MoCl₆ (P-31m), at 1 GPa by GW (G0W0 from r2SCAN) → theoretical band gap 2.28 eV